Simulation summary

crystal  symmetry  case  method  remark  result
CrMoRh₆  P4/mmm, No. 123  -  r2SCAN  -  mean Bader basin volume V_Bader of Mo 12.4 Å³; mean Bader basin volume V_Bader of Cr 9.8 Å³; mean Bader basin volume V_Bader of Rh 14.7 Å³
β-silicon nitride  -  migration of the Zn interstitial, q=0  CCSD(T) embedded in RPA+  In this method r2SCAN's two structures are level within 0.03 eV, so they probably aren't its own minimum and saddle, and its own barrier may be higher; this method missed its lab check  migration energy E_m parallel to [0 0 1] 0.02 eV